Calculated properties

Th2Si in I4/mcm
functional: r2SCAN
minimum coincidence cell area on a diamond(001) substrate for lattice mismatch up to 2%: 108 Å²
lattice-mismatch strain for the best simple fit to a diamond(001) substrate: 16.1 %